DFT results

| formula | space group | method | orientationally averaged effective hole mass (harmonic average) [m_e] |
|---|---|---|---|
| InAl4P3As2 | R3m | PBEsol+D3(BJ) | 0.310 |